Formula & Space group & Functional & Result \\
\hline
Mg$_2$IrP & No. 38 & r²SCAN & field gradient Vzz (P) -1.25 ×10²¹ V/m²; field gradient's asymmetry (P) 0.58 \\
Rb5CuO2Te & P4/mmm & r2SCAN+rVV10 & field gradient Vzz (Cu) -10.0 ×10²¹ V/m²; field gradient's asymmetry (Cu) 0.00; quadrupole coupling size (Cu) 53.4 MHz; highest NQR line (Cu) 26.7 MHz; field gradient Vzz (O) 5.59 ×10²¹ V/m²; field gradient's asymmetry (O) 0.00 \\
SrAlCmO$_4$ & No. 107 & r²SCAN & field gradient Vzz (Sr) -3.65 ×10²¹ V/m²; field gradient's asymmetry (Sr) 0.00; quadrupole coupling size (Sr) 26.9 MHz; highest NQR line (Sr) 4.49 MHz; field gradient Vzz (Al) 1.44 ×10²¹ V/m²; field gradient's asymmetry (Al) 0.00 \\
C$_{10}$H$_{13}$ClN$_2$O$_4$S & No. 12 & r2SCAN+rVV10 & field gradient Vzz (S) 1.98 ×10²¹ V/m²; field gradient's asymmetry (S) 0.49; quadrupole coupling size (S) 3.32 MHz; highest NQR line (S) 1.72 MHz; field gradient Vzz (Cl) 35.5 ×10²¹ V/m²; field gradient's asymmetry (Cl) 0.09 \\
potassium hexafluorobromate(V) & No. 166 & r²SCAN & field gradient Vzz (K) 0.47 ×10²¹ V/m²; field gradient's asymmetry (K) 0.00; quadrupole coupling size (K) 0.691 MHz; highest NQR line (K) 0.345 MHz; field gradient Vzz (Br) 1.44 ×10²¹ V/m²; field gradient's asymmetry (Br) 0.00 \\
Sr$_3$ZnNiO$_6$ & No. 167 & r2SCAN+U & field gradient Vzz (O) 10.5 ×10²¹ V/m²; field gradient's asymmetry (O) 0.41; quadrupole coupling size (O) 6.50 MHz; highest NQR line (O) 1.89 MHz \\
V$_4$MoFe & No. 123 & r²SCAN & field gradient Vzz (Mo) -1.10 ×10²¹ V/m²; field gradient's asymmetry (Mo) 0.00; quadrupole coupling size (Mo) 0.587 MHz; highest NQR line (Mo) 0.176 MHz; field gradient Vzz (Fe) -2.98 ×10²¹ V/m²; field gradient's asymmetry (Fe) 0.00 \\
ScZrAuIn & No. 99 & r²SCAN & field gradient Vzz (Sc) -0.25 ×10²¹ V/m²; field gradient's asymmetry (Sc) 0.00; quadrupole coupling size (Sc) 1.33 MHz; highest NQR line (Sc) 0.284 MHz; field gradient Vzz (Zr) 4.09 ×10²¹ V/m²; field gradient's asymmetry (Zr) 0.00 \\
RbGd(SeO$_4$)$_2$ & No. 12 & r²SCAN & field gradient Vzz (Rb) -3.10 ×10²¹ V/m²; field gradient's asymmetry (Rb) 0.02; quadrupole coupling size (Rb) 10.0 MHz; highest NQR line (Rb) 5.00 MHz; field gradient Vzz (Gd) -6.59 ×10²¹ V/m²; field gradient's asymmetry (Gd) 0.31 \\
Y3Mg3Pt2Al & P-62m & r²SCAN & field gradient Vzz (Y) 5.38 ×10²¹ V/m²; field gradient's asymmetry (Y) 0.49; field gradient Vzz (Mg) 0.68 ×10²¹ V/m²; field gradient's asymmetry (Mg) 0.11; quadrupole coupling size (Mg) 3.27 MHz; highest NQR line (Mg) 0.978 MHz \\
Sm$_3$RuO$_7$ & No. 38 & r²SCAN & field gradient Vzz (Ru) 7.47 ×10²¹ V/m²; field gradient's asymmetry (Ru) 0.02; quadrupole coupling size (Ru) 83.1 MHz; highest NQR line (Ru) 24.9 MHz \\
NbRhAs & No. 62 & r²SCAN & field gradient Vzz (As) 2.79 ×10²¹ V/m²; field gradient's asymmetry (As) 0.64; quadrupole coupling size (As) 21.0 MHz; highest NQR line (As) 11.2 MHz \\
Sr$_3$Rh$_4$Si$_4$ & No. 217 & r²SCAN & field gradient Vzz (Sr) -16.3 ×10²¹ V/m²; field gradient's asymmetry (Sr) 0.00; quadrupole coupling size (Sr) 121 MHz; highest NQR line (Sr) 20.1 MHz; field gradient Vzz (Rh) -1.92 ×10²¹ V/m²; field gradient's asymmetry (Rh) 0.00 \\
NaClO$_4$·H$_2$O & No. 15 & r²SCAN & field gradient Vzz (Cl) 0.67 ×10²¹ V/m²; field gradient's asymmetry (Cl) 0.25; quadrupole coupling size (Cl) 1.31 MHz; highest NQR line (Cl) 0.664 MHz \\
YBiO$_2$S & No. 11 & r²SCAN & field gradient Vzz (S) -2.10 ×10²¹ V/m²; field gradient's asymmetry (S) 0.30; quadrupole coupling size (S) 3.52 MHz; highest NQR line (S) 1.79 MHz \\
IrBr3Cl & Cc & r2SCAN+rVV10 & field gradient Vzz (Cl) 22.6 ×10²¹ V/m²; field gradient's asymmetry (Cl) 0.47; quadrupole coupling size (Cl) 44.7 MHz; highest NQR line (Cl) 23.2 MHz \\
TiNbAs & No. 62 & r²SCAN & field gradient Vzz (Ti) -1.70 ×10²¹ V/m²; field gradient's asymmetry (Ti) 0.96; quadrupole coupling size (Ti) 10.1 MHz; highest NQR line (Ti) 1.95 MHz; field gradient Vzz (Nb) -4.71 ×10²¹ V/m²; field gradient's asymmetry (Nb) 0.73 \\
PtTe & No. 131 & r2SCAN+rVV10 & field gradient Vzz (Te) 12.6 ×10²¹ V/m²; field gradient's asymmetry (Te) 0.00 \\
Mg$_3$Zr$_2$In$_3$ & No. 47 & r²SCAN & field gradient Vzz (Zr) -0.47 ×10²¹ V/m²; field gradient's asymmetry (Zr) 0.96; quadrupole coupling size (Zr) 2.01 MHz; highest NQR line (Zr) 0.534 MHz \\
La4SnBi2 & I-42d & r2SCAN+rVV10 & field gradient Vzz (Bi) 16.6 ×10²¹ V/m²; field gradient's asymmetry (Bi) 0.50; quadrupole coupling size (Bi) 170 MHz; highest NQR line (Bi) 27.7 MHz \\
Ca2AgWO6 & P1 & r²SCAN & field gradient Vzz (Ag) -9.25 ×10²¹ V/m²; field gradient's asymmetry (Ag) 0.27; field gradient Vzz (W) -21.6 ×10²¹ V/m²; field gradient's asymmetry (W) 0.18 \\
MgRuGa$_2$ & No. 14 & r²SCAN & field gradient Vzz (Mg) -1.55 ×10²¹ V/m²; field gradient's asymmetry (Mg) 0.73; quadrupole coupling size (Mg) 7.46 MHz; highest NQR line (Mg) 2.06 MHz; field gradient Vzz (Ru) -5.29 ×10²¹ V/m²; field gradient's asymmetry (Ru) 0.08 \\
KAgHfTe$_3$ & No. 11 & r2SCAN+rVV10 & field gradient Vzz (Hf) -10.1 ×10²¹ V/m²; field gradient's asymmetry (Hf) 0.21; quadrupole coupling size (Hf) 822 MHz; highest NQR line (Hf) 175 MHz \\
K$_3$Cu$_3$Ta$_2$S$_8$ & No. 15 & r2SCAN+rVV10 & field gradient Vzz (Ta) -10.7 ×10²¹ V/m²; field gradient's asymmetry (Ta) 0.95; quadrupole coupling size (Ta) 824 MHz; highest NQR line (Ta) 159 MHz \\
Sc$_6$GaTe$_5$ & No. 12 & r2SCAN+rVV10 & field gradient Vzz (Ga) -0.38 ×10²¹ V/m²; field gradient's asymmetry (Ga) 0.04; quadrupole coupling size (Ga) 1.58 MHz; highest NQR line (Ga) 0.789 MHz \\
CsAg3F6 & P1 & r²SCAN & field gradient Vzz (Cs) -4.91 ×10²¹ V/m²; field gradient's asymmetry (Cs) 0.39; quadrupole coupling size (Cs) 0.407 MHz; highest NQR line (Cs) 0.086 MHz \\
tetragonal monopotassium arsenate & - & r²SCAN & field gradient Vzz (K) -0.46 ×10²¹ V/m²; field gradient's asymmetry (K) 0.00; quadrupole coupling size (K) 0.674 MHz; highest NQR line (K) 0.337 MHz; field gradient Vzz (H) 0.42 ×10²¹ V/m²; field gradient's asymmetry (H) 0.20 \\
Ag2FeF6 & P42/mnm & r2SCAN+U & field gradient Vzz (Ag) 10.4 ×10²¹ V/m²; field gradient's asymmetry (Ag) 0.12; field gradient Vzz (Fe) -3.59 ×10²¹ V/m²; field gradient's asymmetry (Fe) 0.66 \\
Ti$_2$Pd$_2$InGa & No. 187 & r²SCAN & field gradient Vzz (Ti) -4.10 ×10²¹ V/m²; field gradient's asymmetry (Ti) 0.02; quadrupole coupling size (Ti) 24.5 MHz; highest NQR line (Ti) 5.25 MHz; field gradient Vzz (In) 14.4 ×10²¹ V/m²; field gradient's asymmetry (In) 0.00 \\
MgCoF$_4$ & No. 121 & r2SCAN+U & field gradient Vzz (Mg) -1.46 ×10²¹ V/m²; field gradient's asymmetry (Mg) 0.77; quadrupole coupling size (Mg) 7.05 MHz; highest NQR line (Mg) 1.94 MHz; field gradient Vzz (Co) -6.61 ×10²¹ V/m²; field gradient's asymmetry (Co) 0.39 \\
CsLaGe$_2$O$_6$ & No. 15 & r²SCAN & field gradient Vzz (Cs) 5.93 ×10²¹ V/m²; field gradient's asymmetry (Cs) 0.48; quadrupole coupling size (Cs) 0.492 MHz; highest NQR line (Cs) 0.103 MHz; field gradient Vzz (La) 22.2 ×10²¹ V/m²; field gradient's asymmetry (La) 0.11 \\
CdNiCl5 & C2/c & r2SCAN+U & field gradient Vzz (Cd) 10.7 ×10²¹ V/m²; field gradient's asymmetry (Cd) 0.47; field gradient Vzz (Ni) 4.34 ×10²¹ V/m²; field gradient's asymmetry (Ni) 0.14; quadrupole coupling size (Ni) 17.0 MHz; highest NQR line (Ni) 8.52 MHz \\